Simulation summary

1. wurtzite GaN (P63mc), C on Ga's site next to Sn on Ga's site: HSE06 (remark: shallow levels aren't counted) upper limit of the stable charge-state range 2 e, most negative stable charge state 0 e